DFT results

Q: What does HSE06 + spin-orbit coupling give for positive charge carriers (holes) in barium calcium telluride BaCa2Te3 (space group P-3m1, no. 164)?
A: The Seebeck coefficient at 900 K and a carrier concentration of 1e+18 cm⁻³ is 592 μV/K, the Seebeck coefficient at 900 K and a carrier concentration of 1e+19 cm⁻³ is 395 μV/K, the Seebeck coefficient at 900 K and a carrier concentration of 1e+20 cm⁻³ is 208 μV/K and the Seebeck coefficient at 900 K and a carrier concentration of 1e+21 cm⁻³ is 59 μV/K.

Task: estimate the HSE06 + spin-orbit coupling result for GeSb4S7 (space group P21/m, no. 11).
Answer: Seebeck coefficient at zero doping and T = 900 K -475 μV/K

Task: estimate the HSE06 result for Sn3Bi6SbAs2 (space group C2/m) (remark: doubtful: it includes the strain energy of another functional's geometry).
Answer: ΔEf 0.14 eV atom⁻¹

Q: What does r2SCAN shifted to the HSE06 gap give for SrHfTeO6 (space group P-31c, no. 163)?
A: The direct absorption onset at α = 1 μm⁻¹ is 5.38 eV, the computed onset energy in excess of the band gap Eg is 0.54 eV, the direct absorption onset at α = 10 μm⁻¹ is 5.83 eV, the direct optical absorption coefficient α at λ = 589 nm is 0.00 per μm and the ideal solar cell efficiency for a 0.5 μm thick absorber with direct absorption only is 0.0 %.